Simulation summary

With r2SCAN, we obtain for Ag1 Hf1 Sc1 [P21/m] a cell volume V (Z = 2) of 124.0 Å³. With PET-OMAD-S (machine-learned potential), we obtain for La4AgAuSn4 [Cm] a volume of the unit cell (20 atoms) of 545.0 Å³ and a volume per atom of 27.25 Å³. With r2SCAN+D3(BJ), we obtain for IBrCl2 [Cm] a volume of the unit cell of 269.5 Å³ and a number of atoms in the cell of 8. Calculations on InGa4As3NSb [Cm] with PBEsol yield a cell volume (20 atoms) of 438.9 Å³. With PBEsol, we obtain for ordered Cs2AuP0.5Sb0.5 [Amm2] a unit cell volume (16 atoms) of 593.6 Å³ and a volume per atom of 37.10 Å³. Calculations on Al1 N2 Ta1 [P63/mmc] with r2SCAN yield a unit cell volume of 151.5 Å³, a number of atoms in the cell of 16 and a volume per atom of 9.470 Å³. Calculations on Cu1 In7 Se10 [P1] with r2SCAN yield a volume of the unit cell of 540.2 Å³ and a number of atoms in the cell of 18. Calculations on Cu5 Ti1 [F-43m] with r2SCAN yield a cell volume V of 299.8 Å³ and a number of atoms in the cell of 24. Calculations on ordered Sc0.25In0.25Ga0.5N [Cm] with PBEsol yield a unit cell volume of 172.0 Å³, a number of atoms in the cell of 16 and a volume per atom of 10.75 Å³. With r2SCAN, we obtain for Ba4 Nb2 O9 [P321] a unit-cell volume (Z = 3) of 777.1 Å³ and a volume per atom of 17.27 Å³. Calculations on zinc-blende CdS [F-43m] with r2SCAN+rVV10 yield a conventional cell volume (8 atoms) of 200.2 Å³. Calculations on TiPd2In [P4/mmm] with MACE-MPA-0 (machine-learned potential) yield a cell volume V of 68.87 Å³ and a number of atoms in the cell of 4.